First-principles data

Formula	Space group	Case	Functional	Remark	Result
wurtzite-stannite ZnCu2GeS4	-	S vacancy	the study of a defect (r2SCAN, against HSE06's band edges)	-	defect formation energy (DFE) with EF at the center of the band gap, under defect-favoring growth conditions 1.71 eV
tetragonal PaMn2O6	I4/mmm	-	r2SCAN+U	-	luminous transmittance T_lum for a 10 nm thin film 70 %; bandwidth of hyperbolic dispersion 1.04 eV; ⟨ε2^inter⟩ (800–2500 nm) 0.88
trigonal NiCaNa	P-3m1	-	r2SCAN	-	ρλ figure of merit along the worst transport axis 28.5 ×10⁻¹⁶ Ω m²; transport spin polarization -9 %
Hf0.3333O0.6667 glass	-	Yb dopant on a Hf site, mean over sites	HSE06	this method failed its lab check; a learned potential made the glass	E(0/-) - E_VBM 0.93 eV; E_CBM - E(0/-) 4.69 eV; E(-/2-) - E_VBM 4.93 eV; E_CBM - E(-/2-) 0.69 eV
P63/mmc BaAgSb(0001) on P-3m1 BaMg2Bi2(0001)	-	-	r2SCAN+rVV10 with HSE06 band edges	-	CBO (BaAgSb relative to BaMg2Bi2) -0.12 eV
amorphous Zr85Ta9La6 oxide	-	-	r2SCAN+rVV10	a learned potential made the glass	average BEC of La 4.42 e; average BEC of O -2.59 e; average BEC of Ta 5.91 e; average BEC of Zr 5.18 e
orthorhombic Hg4Sr2Ba	Immm	-	PET-OMat-S (machine-learned potential)	-	Voigt–Reuss–Hill shear modulus 8.25 GPa; isotropic Young's modulus in the Voigt–Reuss–Hill (VRH) scheme 22.23 GPa; Poisson's ratio from the Hill-averaged bulk and shear moduli 0.347; isotropic aggregate VP 2.146 km s⁻¹; polycrystalline transverse sound velocity 1.040 km s⁻¹; Debye temperature from elastic wave velocities 106.7 K
cubic KRb3F4	Pm-3m	-	r2SCAN shifted to the HSE06 gap	-	RI (long-wavelength limit) 1.42; optical dielectric constant 2.03; refractive index at a wavelength of 589 nm 1.43; Vd 94; optical absorption edge at 1 μm⁻¹ (direct transitions only) 7.79 eV; calculated E_onset − Eg 0.13 eV
Pd(001)/La2SiO5(100) interface	-	-	r2SCAN+rVV10	this method failed a lab check: a work of adhesion's change between two substrates	work of separation W_sep 1.20 J/m^2; work of adhesion (capped at twice the metal surface energy) 1.20 J/m^2; wetting angle 115 degrees
rhombohedral Al4PdSi	R-3m	-	r2SCAN	-	electrical resistivity of a square nanowire 8 nm wide at 300 K (r2SCAN, with any SOC correction) 22.1 uOhm cm; electron Drude lifetime τD at T = 300 K from r2SCAN, with spin–orbit correction if any 9.3 fs; r2SCAN Ziman electron-phonon resistivity at 77 K, SOC-corrected where applicable 2.03 uOhm cm; plasma frequency (r2SCAN, with any SOC correction) 6.01 eV; temperature coefficient of the phonon-limited resistivity at 300 K 0.381 % per K; resistivity anisotropy ρ_max/ρ_min (r2SCAN, with any spin-orbit correction) 2.57
cubic Bi4Pd3Ce3	I-43d	-	r2SCAN+rVV10	-	size of the spin moment per cerium atom with spin-orbit interaction included 0.86 Bohr magnetons; net μ_spin (SOC) 0.79 μB per formula unit
Au(001)/Sr-terminated SrMoO3(001) interface	-	-	r2SCAN+rVV10	-	work of separation W_sep 1.46 J/m^2; work of adhesion (capped at twice the metal surface energy) 1.46 J/m^2; wetting angle 87 degrees; interfacial distance 2.74 Å